DFT results

## HgSO4 [Pmn21]
PBE results
net moment: 0.00 μB/formula unit

## TiCrTa2O8 [Imm2]
r2SCAN results
remark: another spin order may be lower
magnetic moment per formula unit: 4.00 μB

## Cr2SnTe5 [R-3m]
r²SCAN+rVV10 results
magnetic moment per formula unit: 0.00 μB

## CoCu2Al [R-3m]
WC results
remark: another spin order may be lower
magnetic moment: 1.63 μB per formula unit